Computed values

Ni2Ca2O5 (space group P4/mmm), +3.6% (110) biaxial strain, out-of-plane dimension fixed; PBEsol+DMFT (remark: doubtful: differences from other cells or methods may come from unequal k-meshes, smearings or other settings); quasiparticle mass enhancement: 3.268